ordered Ta1.5Nb0.5Mo (space group P4/mmm, No. 123); vdW-DF3-opt1; calculated electronic band gap 0.00 eV
Mg2CdO3 (space group P-3m1); r2SCAN's bands fitted to HSE06's (with spin-orbit coupling); HSE06 band gap of the underlying bands, including spin–orbit coupling 3.67 eV
melt-quenched amorphous Si40N40O20, Ir on the Si site (Ir(Si)), site-to-site average; HSE06 (remark: this method failed its lab check in oxides; a learned potential made the glass); U_eff (q = 0) 1.20 eV; U_eff (q = -1) 1.18 eV
(0001)-oriented MnPt2Sn4 surface (space group R-3m, No. 166), 9.1 Å thick; PBEsol; magnetization M 0.48 Bohr magnetons per atom
MgRuSc (space group Cmcm, No. 63); r²SCAN; scandium electric field gradient (V_zz) 2.01 ×10²¹ V/m²; η_Q(Sc) 0.69; size of the Sc NMR quadrupolar coupling C_Q 10.7 MHz; maximum scandium nuclear quadrupole resonance (NQR) frequency 2.17 MHz; magnesium electric field gradient (V_zz) 0.93 ×10²¹ V/m²; η_Q(Mg) 0.96
Cu2Nb4O11 (space group Cc, No. 9); r2SCAN+U; E_form -2.54 eV/atom
Ga4HgSb4Te (space group R3m, No. 160), N on the Te site (N(Te)), in the growth environment that most promotes this defect; r2SCAN+rVV10 with HSE06 band edges; E_form (E_F at midgap) 2.57 eV
LiPdGaF6 (space group P-31c), (10-10) surface, ending in half a plane of Pd2F4 over LiGaF4, from the bulk band edges; HSE06; surface ionisation energy 9.05 eV
Ba3RhC3N3 (space group P63/m), at 4 GPa; r²SCAN; volume change -6.369 %
AsCe2Cl2I (space group P4mm, No. 99), uniaxial [001] strain of +1%; PBEsol; magnetization M 0.30 Bohr magnetons per atom
GeZr2 (space group P-62m, No. 189); r²SCAN; Zr-projected ⟨ω_ph⟩ 166 cm-1; Ge-projected ⟨ω_ph⟩ 175 cm-1
F6K2NaPu (space group P21/c, No. 14); r2SCAN+U; hull distance 50 meV atom⁻¹; mass density 4.42 g/cm3
As4GaLi (space group F222, No. 22); r2SCAN+rVV10; magnetization M 0.00 Bohr magnetons per atom
Sn3Ti2Zr3 (space group P63/mcm, No. 193); r²SCAN; zirconium 4d occupation number per atom 3.1; DOS-weighted average of E − E_F over occupied Zr 4d states -1.74 eV; titanium 3d occupation number per atom 2.9; DOS-weighted average of E − E_F over occupied Ti 3d states -1.30 eV; tin 5s occupation number per atom 1.3; DOS-weighted average of E − E_F over occupied Sn 5s states -8.06 eV
Ca4Ir (space group I41/amd, No. 141); r²SCAN; T_lum (film thickness 10 nm) 50 %; width of the energy range where the principal components of Re ε differ in sign 0.00 eV; average interband ε₂ between 800 and 2500 nm 32
CuGaW2 (space group Pmmm, No. 47); PET-MAD-S 1.6 (machine-learned potential); lowest Γ-point phonon frequency excluding acoustic modes (imaginary reported as negative) -78.27 cm-1
AgCu2Se4Ta (space group P-42m, No. 111), W on the Ta site (W(Ta)); r2SCAN+rVV10 with HSE06 band edges; unpaired electron count at charge +1 0.00; unpaired electron count at charge 0 1; unpaired electron count at charge -1 2
FeMg4O5 (space group P-1, No. 2); r2SCAN+U; electron density-of-states effective mass 7.7 m_0; conduction-band effective DOS at room temperature 5.3e+20 cm^-3; energy offset of the next same-spin conduction band 0.10 eV; hole effective mass m_p* 5.3 m_0; m*_DOS,h 8.5 m_0; effective density of states in the valence band at room temperature 6.2e+20 cm^-3
C2Cl2O4Pb2 (space group C2/m, No. 12); r²SCAN; electron Fröhlich coupling constant 9.02; Fröhlich polaron coupling constant for holes 6.94; mean LO phonon frequency ω_LO 27 meV
AlHCl2 (space group Immm); HSE06; calculated smallest direct band-gap energy E_g,dir 5.83 eV
B3O5Tl (space group P212121, No. 19); HSE06; calculated smallest direct band-gap energy E_g,dir 5.58 eV; bandgap calculated with spin–orbit coupling (SOC) 5.00 eV; calculated SOC-corrected minimum direct gap 5.20 eV
MoO(SO4) (space group P-1), (100) surface, ending in S over O; r2SCAN+U; calculated surface band gap 0.98 eV
(10-10)-oriented Ge4U5 surface (space group P63/mcm, No. 193); RPBE (remark: on (10−10), next to U); RPBE energy barrier for dissociative chemisorption of CH4(g) 1.122 eV; RPBE transition-state energy for CH4 dissociation 1.12 eV; RPBE energy of CH4 fragments coadsorbed on neighboring sites 0.59 eV
Li2Mn2O7 (space group C2/c); r2SCAN+rVV10; mass density 2.87 g/cm3; energy relative to competing phases 227 meV atom⁻¹; cohesive energy E_c 4.35 eV/atom